Zn$_{2}$P$_{2}$S$_{6}$ (space group P$\bar{1}$, No. 2) | r2SCAN + spin-orbit coupling | SOC-induced valence-band spin splitting 0.00 meV | spin-splitting coefficient α$_{VB}$ 0.00 eV Å | spin-orbit-induced spin splitting in the conduction band 0.00 meV | conduction-band spin-splitting coefficient α 0.00 eV Å
FeCoPt3 (space group P21/m) | r2SCAN | Fe-3d N(E$_{F}$) per eV per Fe atom 0.21 | Co-3d N(E$_{F}$) per eV per Co atom 0.58 | Pt-5d N(E$_{F}$) per eV per Pt atom 0.28
LuNiGa$_{2}$ (space group Cmcm, No. 63) | r2SCAN, from the Fermi surface | average plasma frequency ω$_{p}$ 4.23 eV
ScMgMo (space group P4/nmm) | r2SCAN | Mo quadrupolar asymmetry parameter η$_{Q}$ 0.00 | absolute value of eQV_zz/h at the molybdenum nucleus 2.99 MHz | highest nuclear quadrupole resonance frequency of molybdenum 0.896 MHz
Hf$_{2}$Mo (space group I4/mmm, No. 139) | r2SCAN+SOC | formation energy 0.00 eV per atom
Hf5Mn4In (space group P4/mmm) | r2SCAN | Hf-5d N(E$_{F}$) per eV per Hf atom 0.54 | Mn-3d N(E$_{F}$) per eV per Mn atom 0.67 | In-5s N(E$_{F}$) per eV per In atom 0.010 | In-5p N(E$_{F}$) per eV per In atom 0.22
SnSbF$_{5}$ (space group Pbcm, No. 57) | r2SCAN+rVV10 | B$_{0}$ 27 GPa
PbCd$_{4}$Se$_{5}$ (space group I$\bar{4}$, No. 82) | PET-OMAD-S (machine-learned potential) | B$_{0}$ 47 GPa